First-principles data

DFT (r2SCAN) gives LaAu2GaGe (lanthanum gold gallium germanide) (space group P4/nmm, No. 129) (remark: metallic, and in good metals electrons carry most of the heat) a bulk over shear modulus of 2.59, a longitudinal sound speed of 3.80 km/s, a transverse sound speed of 1.92 km/s, a mean sound speed of 2.15 km/s, a Debye temperature of 233 K and a minimum lattice thermal conductivity of 0.56 W/(m K).

DFT (r2SCAN) predicts that Hf2Zr3TiN6 (hafnium zirconium titanium nitride) (space group C2/m, No. 12) (remark: metallic, and in good metals electrons carry most of the heat) has a bulk over shear modulus of 1.66, a longitudinal sound speed of 7.27 km/s, a transverse sound speed of 4.20 km/s, a mean sound speed of 4.66 km/s, a Debye temperature of 615 K and a minimum lattice thermal conductivity of 1.7 W/(m K).

r2SCAN+rVV10 gives C6H16Br4Cu2N2 (space group P2_1/c, No. 14) a bulk over shear modulus of 2.84, a longitudinal sound speed of 3.28 km/s, a transverse sound speed of 1.61 km/s, a mean sound speed of 1.81 km/s, a Debye temperature of 243 K and a minimum lattice thermal conductivity of 0.74 W/(m K).

DFT (r2SCAN) gives CaLaNi2P2 (space group P-3m1) (remark: metallic, and in good metals electrons carry most of the heat) a bulk over shear modulus of 1.96, a longitudinal sound speed of 5.61 km/s, a transverse sound speed of 3.09 km/s, a mean sound speed of 3.44 km/s, a Debye temperature of 388 K and a minimum lattice thermal conductivity of 0.94 W/(m K).

DFT (r2SCAN) gives AuGaO2 (gold gallium oxide) (space group R-3m, No. 166) a bulk over shear modulus of 2.98, a longitudinal sound speed of 5.01 km/s, a transverse sound speed of 2.41 km/s, a mean sound speed of 2.71 km/s, a Debye temperature of 353 K and a minimum lattice thermal conductivity of 1.0 W/(m K).

r2SCAN+U predicts that MnInGaO4 (manganese indium gallium oxide) (space group Imma, No. 74) has a bulk over shear modulus of 2.48, a longitudinal sound speed of 6.66 km/s, a transverse sound speed of 3.41 km/s, a mean sound speed of 3.82 km/s, a Debye temperature of 499 K and a minimum lattice thermal conductivity of 1.4 W/(m K).

DFT (r2SCAN) predicts that Na2MgSiO4 (space group Pc, No. 7) has a bulk over shear modulus of 2.11, a longitudinal sound speed of 6.98 km/s, a transverse sound speed of 3.76 km/s, a mean sound speed of 4.20 km/s, a Debye temperature of 538 K and a minimum lattice thermal conductivity of 1.5 W/(m K).

r2SCAN+rVV10 gives NiNF (space group P-3m1, No. 164) a bulk over shear modulus of 1.71, a longitudinal sound speed of 5.00 km/s, a transverse sound speed of 2.87 km/s, a mean sound speed of 3.19 km/s, a Debye temperature of 444 K and a minimum lattice thermal conductivity of 1.3 W/(m K).

r2SCAN+rVV10 gives IrTe6Br3 (space group R-3c, No. 167) a bulk over shear modulus of 2.43, a longitudinal sound speed of 2.41 km/s, a transverse sound speed of 1.24 km/s, a mean sound speed of 1.39 km/s, a Debye temperature of 132 K and a minimum lattice thermal conductivity of 0.28 W/(m K).

DFT (r2SCAN) gives Ti4VZn5 intermetallic (space group Pmmm, No. 47) (remark: metallic, and in good metals electrons carry most of the heat) a bulk over shear modulus of 1.71, a longitudinal sound speed of 5.72 km/s, a transverse sound speed of 3.27 km/s, a mean sound speed of 3.64 km/s, a Debye temperature of 439 K and a minimum lattice thermal conductivity of 1.1 W/(m K).

DFT (r2SCAN) gives CaMg4Ag5 intermetallic (space group P4/mmm, No. 123) (remark: metallic, and in good metals electrons carry most of the heat) a bulk over shear modulus of 2.55, a longitudinal sound speed of 4.04 km/s, a transverse sound speed of 2.05 km/s, a mean sound speed of 2.30 km/s, a Debye temperature of 255 K and a minimum lattice thermal conductivity of 0.63 W/(m K).

r2SCAN+rVV10 gives CsCuSe4 (cesium copper selenide) (space group P2_12_12_1, No. 19) a bulk over shear modulus of 1.57, a longitudinal sound speed of 2.67 km/s, a transverse sound speed of 1.56 km/s, a mean sound speed of 1.73 km/s, a Debye temperature of 169 K and a minimum lattice thermal conductivity of 0.34 W/(m K).

r2SCAN+rVV10 predicts that Zr3PTe3 (space group P2_1/m, No. 11) (remark: metallic, and in good metals electrons carry most of the heat) has a bulk over shear modulus of 1.46, a longitudinal sound speed of 4.27 km/s, a transverse sound speed of 2.56 km/s, a mean sound speed of 2.83 km/s, a Debye temperature of 287 K and a minimum lattice thermal conductivity of 0.61 W/(m K).

r2SCAN+U predicts that Zn2FeCr3O8 (zinc iron chromium oxide) (space group R-3m, No. 166) has a bulk over shear modulus of 2.52, a longitudinal sound speed of 7.46 km/s, a transverse sound speed of 3.80 km/s, a mean sound speed of 4.26 km/s, a Debye temperature of 580 K and a minimum lattice thermal conductivity of 1.8 W/(m K).

DFT (r2SCAN) gives YRh2B2 (yttrium rhodium boride) (space group Fddd, No. 70) (remark: metallic, and in good metals electrons carry most of the heat) a bulk over shear modulus of 4.06, a longitudinal sound speed of 5.77 km/s, a transverse sound speed of 2.48 km/s, a mean sound speed of 2.81 km/s, a Debye temperature of 345 K and a minimum lattice thermal conductivity of 1.0 W/(m K).

DFT (r2SCAN) gives Hf3Zr3GaBi2 (space group P-62m) (remark: metallic, and in good metals electrons carry most of the heat) a bulk over shear modulus of 1.93, a longitudinal sound speed of 4.21 km/s, a transverse sound speed of 2.33 km/s, a mean sound speed of 2.59 km/s, a Debye temperature of 274 K and a minimum lattice thermal conductivity of 0.62 W/(m K).